DFT results

Crystal	Symmetry	Functional	Remark	Result
La3Ni6Si2	Im-3m, #229	r²SCAN	-	magnetic moment per formula unit 0.00 μB
BaCdC4	Fmmm, #69	GGA-PBEsol	-	magnetic moment per formula unit 0.00 μB
Pt4AlSn3Te4	P1, #1	r2SCAN+rVV10	-	magnetic moment 0.00 μB per formula unit
AuCrO4	P-1, #2	r2SCAN+U	-	total magnetic moment 0.00 μB/formula unit
Nb5B8F2	P-3m1, #164	r²SCAN	-	net moment per formula unit 0.00 μB
K2CoGaO4	C2, #5	r2SCAN+U	-	net moment 0.00 μB/formula unit
CaGeO3	Cmcm, #63	HSE	-	total magnetic moment 0.00 μB/formula unit
MoTeO4	Cmmm, #65	DFT-LDA	another spin order may be lower	total spin moment 1.79 μB per formula unit
CaBrCl	Pmn2_1, #31	r²SCAN	-	net moment 0.00 μB/formula unit
Sc4MnCu3	Pmmm, #47	GGA-PBEsol	another spin order may be lower	total magnetic moment 1.36 μB per formula unit
IBr	Cmcm, #63	r2SCAN+rVV10	-	magnetic moment per formula unit 0.00 μB
VRe4N3	P-6m2, #187	r²SCAN	-	total magnetic moment per formula unit 0.00 μB
Ag2ZrO3	C2/m	r²SCAN	-	total spin moment 0.00 μB per formula unit
CuSe	P-3m1, #164	GGA-PBE	-	total spin moment 0.00 μB/formula unit
Cs2K2OsO4	C2/m, #12	r²SCAN	other calculations of this phase find no net moment	magnetic moment per formula unit 2.00 μB
Tl3Hg2Nb3O14	R-3m	r²SCAN	-	total magnetic moment 0.00 μB/formula unit
Mo2Si2Te7	P312, #149	r2SCAN+D4	-	net moment per formula unit 0.00 μB
GdFe4B	P6/mmm	r²SCAN	-	magnetic moment 1.36 μB per formula unit
Ce3FeSn	Pm-3m	PBEsol+SOC	another spin order may be lower	total magnetic moment 0.92 μB per formula unit
NaICl2	R-3m, #166	r2SCAN+rVV10	-	magnetic moment 0.00 μB/formula unit
PbMn4SeTe4	R3m, #160	DFT-LDA	another spin order may be lower	magnetic moment per formula unit 19.50 μB
Rb2Ag3Au2	R-3m, #166	r²SCAN	-	magnetic moment per formula unit 0.00 μB
IrBe4Cd3Sn8P16	I-4, #82	r²SCAN	-	net magnetic moment 0.00 μB/formula unit
calcite (CaCO3)	-	r²SCAN	-	total magnetic moment 0.00 μB per formula unit
NiAl3	C2/m, #12	r²SCAN	-	magnetic moment 0.00 μB/formula unit
KAlH4	I4_1/amd, #141	r²SCAN	-	net moment 0.00 μB/formula unit
Ti8WSn2	Immm, #71	r²SCAN	-	net magnetic moment 0.00 μB per formula unit
CuMnInSe3	Cm, #8	r2SCAN+rVV10	-	total spin moment 0.00 μB/formula unit
skutterudite CoAs3	Im-3, #204	r2SCAN+rVV10	-	magnetic moment per formula unit 0.00 μB
BaHfTe3	Pnma, #62	r2SCAN+rVV10	-	magnetic moment per formula unit 0.00 μB
Dy2CuAu	Fm-3m, #225	r²SCAN	another spin order may be lower	magnetic moment 9.70 μB/formula unit
FePt6Pd	P4/mmm, #123	r2SCAN-L	-	net moment 4.77 μB/formula unit